DFT results

Formula; Symmetry; Theory; Result
Na2BeSiO4; P2_1/c, monoclinic; DFT (r2SCAN); "formation energy relative to the convex hull 0.0 meV per atom; cohesive energy of the solid 5.43 eV atom⁻¹; ρ 2.85 g/cc"
LaBiO3; Pnma, orthorhombic; DFT (r2SCAN); "formation energy relative to the convex hull 79 meV per atom; cohesive energy of the solid 5.41 eV atom⁻¹; ρ 7.64 g/cc; formation energy with SOC -2.380 eV atom⁻¹"